Computed values

r2SCAN+rVV10 predicts that C₁₂H₁₂F₃NO₃S (space group P1) has a formation energy of -0.45 eV per atom. hybrid DFT (HSE06) predicts that YNi2In (space group P63/mmc) has a density of states within about 0.2 eV of the Fermi level of 0.477 states/eV per atom. DFT (r2SCAN) gives the (010) facet of Zr₃GaN (space group Cmcm) (outermost layer 2 Ga, subsurface 2 Zr) a work function of 4.40 eV. DFT (r2SCAN) gives K3NiH5 (space group P4/mbm) a mean Bader basin volume (K) of 21.8 Å³, a mean Bader basin volume (Ni) of 20.0 Å³ and a mean Bader basin volume (H) of 12.4 Å³. DFT (r2SCAN) predicts that Mg₆FeGa₂ (space group P6̄2m) has a states at the Fermi level of 0.39 per eV per atom. DFT (r2SCAN) gives BaAu₁₂ (space group Fm3̄c) a shear modulus of 22 GPa and a Young's modulus of 62 GPa. DFT (r2SCAN) predicts that Mg₃HfZr₃ (space group P6₃/m) has a unscreened plasma energy of free electrons of 2.02 eV, a least unscreened plasma energy over polarisations of 1.68 eV, a lowest plasmon of 14.07 eV, a sunlight absorbed by an opaque piece of 40 %, a daylight through a 10 nm film of 19 % and a width of hyperbolic range of 0.00 eV. DFT (r2SCAN) predicts that In₈IrO₈ (space group Fm3̄m) has a log moment slope with log volume of 0.36 and a hydrostatic bulk modulus of 133 GPa. DFT (r2SCAN) gives the (011̄2) facet of Mo₃S₃I (space group R3̄) (outermost layer I (out of MoI), subsurface S, Mo (out of MoI) and Mo) a work function of 4.85 eV. r2SCAN+rVV10 predicts that Ni₃MnSe₈ (space group R3̄m) has a quadrupole coupling size (Mn) of 9.49 MHz and a highest NQR line (Mn) of 2.84 MHz. r2SCAN with HSE06 band edges predicts that O at the N position (O_{N}) in β-Ge₃N₄ (on the 2c lattice site with fractional coordinates 1/3, 2/3, 0.25) has a transition level above valence band (+1/-1) of 2.94 eV and a transition level below conduction band (+1/-1) of 0.76 eV. DFT (r2SCAN) predicts that Y₂Rh₄Pt₂B (space group I4/mmm) has a mean interband ε2 from 800 to 2500 nm of 27. r2SCAN + spin-orbit coupling predicts that Na₄GaBr₅ (space group C2/m) has a r2SCAN gap with the coupling of 3.81 eV. MACE-MPA-0 (machine-learned potential) predicts that ordered Sr₀.₅Ca₀.₅ZrO₃ (space group Imm2) has a volume of 14.0 Å³ per atom. r2SCAN with HSE06 band edges predicts that vanadium at the Mo position in Rb₂MoO₂F₄ (space group Ama2) has a zero phonon line (electron capture at charge 0) of 2.74 eV, a relaxation energy (electron capture at charge 0) of 1.61 eV, a mean phonon energy (electron capture at charge 0) of 55 meV, a lower bound on the Huang Rhys factor (electron capture at charge 0) of 29.4, a classical barrier to nonradiative capture (electron capture at charge 0) of 0.20 eV and an emission peak if radiative (electron capture at charge 0) of 1.13 eV. DFT (r2SCAN) gives the (001) surface of Fe2CoAl (space group Immm) (ending in Fe over Fe and, on the other side, ending in CoAl over Fe) a mean surface energy of 2.34 J/m² and a mean tensile surface stress averaged over directions of 1.7 N/m. r2SCAN+rVV10 predicts that C4H6CuO5 (space group Pmn21) (remark: without LO-TO splitting) has a highest zone-center phonon of 3595 cm⁻¹. DFT (r2SCAN) predicts that CaLaAlO₄ (space group I4mm) (T = 300 K) has a cubic forces at classical thermal displacements percent of harmonic of 10, a four phonon percent of heat carrying phonons scattering of 12 and a tunnelling percent of conductivity of 7. DFT (r2SCAN) gives Ti₄Fe₃Ir (space group P4/mmm) a nearest neighbours (Ti–Fe) of 2.54 Å and a nearest neighbours (Ti–Ir) of 2.69 Å. r2SCAN+rVV10 predicts that CuAuAl₂Te₄ (space group I4̄2m) (element: Cu) has a lowest frequency by r2SCAN with dispersion forces among the optical phonons at the zone's centre and the waves that double the cell of 22 cm⁻¹. r2SCAN with HSE06 band edges gives the K vacancy (V_{K}) in KLi₄NbO₅ (space group P1̄) (at the allowed chemical potentials that minimize its formation energy) (remark: further charges may be stable) a formation energy with Fermi level in mid gap of -0.30 eV. DFT (r2SCAN) predicts that ScZrGa (space group Fmmm) has a bulk modulus of 89 GPa. DFT (r2SCAN) predicts that the (010) surface of beta′-MoO3 (space group P21/c) (ending in 2 O over Mo2O3) has a surface energy of 0.30 J/m². DFT (r2SCAN) predicts that CaFeGe (space group P4/nmm) has a magnetic moment of 0.00 μB per atom. DFT (r2SCAN) gives Pt₂Bi₃ (space group P6₃/mmc) a bulk modulus of 103 GPa. DFT (r2SCAN) gives Mn₂BiS (space group R3̄m) a lowest optical phonon at the zone centre (negative if imaginary) of 91.55 cm⁻¹. hybrid DFT (HSE06) gives HgCd2Te3 (space group Pmn21) a volume of 35.3 Å³ per atom. DFT-PBEsol gives La₂InGe (space group P4/mmm) a volume of 27.0 Å³ per atom. r2SCAN with HSE06 band edges predicts that Al on Be's site in BeCN2 (space group I-4m2) (in equilibrium with the phases into which the crystal would decompose) has a formation energy with Fermi level in mid gap of 1.81 eV. r2SCAN+U gives Ti₄VO₈ (space group P1) a mean Bader charge (Ti) of 2.15 e, a mean Bader charge (V) of 1.66 e and a mean Bader charge (O) of -1.28 e. r2SCAN with HSE06 band edges predicts that Cl at the O position (Cl_{O}) in BaHf₂O₅ (space group C2/m) (Wyckoff 4i, x = 0.3, y = 0, z = 0.62, growth conditions giving the defect its lowest formation energy) (remark: further charges may be stable) has a formation energy with Fermi level in mid gap of -0.60 eV. DFT (r2SCAN) gives the (100) facet of HfFeP (space group Pnma) (outermost layer Hf, subsurface Hf) a work function of 3.78 eV.